Calculated properties

## Ca2ZrTiO6 [P21/c]
r²SCAN results
mean Bader charge (Ca): 1.60 e
mean Bader charge (Zr): 2.63 e
mean Bader charge (Ti): 2.36 e
mean Bader charge (O): -1.36 e

## ScTaPt6 [P4/mmm]
r²SCAN results
mean Bader charge (Sc): 1.73 e
mean Bader charge (Ta): 1.88 e
mean Bader charge (Pt): -0.60 e

## La3OsO7 [Cmcm]
r²SCAN results
mean Bader charge (La): 2.15 e
mean Bader charge (Os): 2.32 e
mean Bader charge (O): -1.25 e

## Tl6MnCl8 [Fm-3m]
r2SCAN+U+rVV10 results
mean Bader charge (Tl): 0.74 e
mean Bader charge (Mn): 1.46 e
mean Bader charge (Cl): -0.74 e

## La5Pd2Ge2 [Cmce]
r²SCAN results
mean Bader charge (La): 1.31 e
mean Bader charge (Pd): -1.64 e
mean Bader charge (Ge): -1.63 e

## NiRhBi2 [P-3m1]
r²SCAN results
mean Bader charge (Ni): -0.12 e
mean Bader charge (Rh): -0.53 e
mean Bader charge (Bi): 0.33 e

## HfMnRu2 [Fm-3m]
r²SCAN results
mean Bader charge (Hf): 1.57 e
mean Bader charge (Mn): 0.65 e
mean Bader charge (Ru): -1.11 e

## LaMg4Rh2 [P42/mnm]
r²SCAN results
mean Bader charge (La): 1.34 e
mean Bader charge (Mg): 1.34 e
mean Bader charge (Rh): -3.34 e

## Na3UNp2S6 [C2/m]
r²SCAN results
mean Bader charge (Na): 0.87 e
mean Bader charge (U): 1.94 e
mean Bader charge (Np): 1.85 e
mean Bader charge (S): -1.38 e

## MoPd6Pt [Amm2]
r²SCAN results
mean Bader charge (Mo): 1.10 e
mean Bader charge (Pd): -0.11 e
mean Bader charge (Pt): -0.44 e

## Zr3CTe [Cmcm]
r²SCAN results
mean Bader charge (Zr): 1.28 e
mean Bader charge (C): -2.25 e
mean Bader charge (Te): -1.60 e

## Sr2NiAgAs4 [Amm2]
r²SCAN results
mean Bader charge (Sr): 1.44 e
mean Bader charge (Ni): -0.01 e
mean Bader charge (Ag): -0.16 e
mean Bader charge (As): -0.68 e

## Na2In [C2221]
r²SCAN results
mean Bader charge (Na): 0.72 e
mean Bader charge (In): -1.45 e

## BaAgAu2Zn2 [P-3m1]
r²SCAN results
mean Bader charge (Ba): 1.32 e
mean Bader charge (Ag): -0.01 e
mean Bader charge (Au): -0.99 e
mean Bader charge (Zn): 0.33 e

## C12H8Cl3NO2S [P-1]
r2SCAN+rVV10 results
mean Bader charge (C): 0.04 e
mean Bader charge (H): 0.15 e
mean Bader charge (O): -1.38 e
mean Bader charge (N): -1.47 e
mean Bader charge (S): 3.22 e
mean Bader charge (Cl): -0.22 e

## NdBe13 [Fm-3c]
r²SCAN results
mean Bader charge (Nd): 1.39 e
mean Bader charge (Be): -0.11 e

## K2CuGa3Se6 [C2/c]
r2SCAN+rVV10 results
mean Bader charge (K): 0.82 e
mean Bader charge (Cu): 0.40 e
mean Bader charge (Ga): 1.08 e
mean Bader charge (Se): -0.88 e

## Rb2MoO2F4 [Cmc21]
r²SCAN results
mean Bader charge (Rb): 0.92 e
mean Bader charge (Mo): 2.95 e
mean Bader charge (O): -0.92 e
mean Bader charge (F): -0.74 e

## Sr2Cu3GaGe4 [P-4m2]
r²SCAN results
mean Bader charge (Sr): 1.37 e
mean Bader charge (Cu): -0.24 e
mean Bader charge (Ga): 0.14 e
mean Bader charge (Ge): -0.54 e

## ScCuAuAl [F-43m]
r²SCAN results
mean Bader charge (Sc): 1.58 e
mean Bader charge (Cu): -0.70 e
mean Bader charge (Au): -2.10 e
mean Bader charge (Al): 1.21 e

## TaCo [P63/mmc]
r²SCAN results
mean Bader charge (Ta): 0.80 e
mean Bader charge (Co): -0.80 e

## Hf4Ir5Zn [P4/mmm]
r²SCAN results
mean Bader charge (Hf): 1.81 e
mean Bader charge (Ir): -1.54 e
mean Bader charge (Zn): 0.45 e

## La5GeTe4 [I4/m]
r2SCAN+rVV10 results
mean Bader charge (La): 1.52 e
mean Bader charge (Ge): -1.96 e
mean Bader charge (Te): -1.42 e

## V4InSnC2 [P-6m2]
r²SCAN results
mean Bader charge (V): 1.21 e
mean Bader charge (In): -0.53 e
mean Bader charge (Sn): -0.61 e
mean Bader charge (C): -1.85 e